Formula, Space group, Method, Result
HgScAu, Cmcm, MACE-MPA-0 (machine-learned potential), conventional cell volume (Z = 4) 245.4 Å³; volume per atom 20.45 Å³
TiSi3C4, P3m1, PET-OMat-S (machine-learned potential), unit cell volume (8 atoms) 89.60 Å³
VWC2, P-6m2, PET-OMAD-S (machine-learned potential), unit-cell volume (Z = 1) 44.91 Å³
Sn3ZnO4, Pmm2, PBE+D3(BJ), cell volume 139.0 Å³; number of formula units Z 1
Bi2Te3-type In2Te3, R-3m, HSE06+D3(BJ), "unit-cell volume (hexagonal axes, 15 atoms) 434.1 Å³"
chalcopyrite ZnSnN2, I-42d, PET-OMat-S+D3(BJ) (machine-learned potential), unit cell volume (Z = 4) 217.8 Å³
TiTa2W3, P4/mmm, PET-MAD-S 1.6 (machine-learned potential), unit cell volume 99.71 Å³; number of atoms in the cell 6
cubic perovskite RbCaH3, -, r²SCAN+rVV10, unit-cell volume 90.60 Å³; number of formula units Z 1
HfTeF2, R3m, PBEsol+D3(BJ)+SOC, "unit-cell volume (hexagonal axes, Z = 3) 187.0 Å³; volume per atom 15.59 Å³"
Ca5MgS6, C2/m, r²SCAN+D3(BJ)-ATM, unit-cell volume 524.9 Å³; number of atoms in the cell 24
gamma-TiAl, P4/mmm, DFT-PBE, cell volume V 32.43 Å³; number of formula units Z 1; volume per atom 16.22 Å³
HfFe4Ir, F-43m, DFT-r2SCAN, unit cell volume (24 atoms) 323.3 Å³; volume per atom 13.47 Å³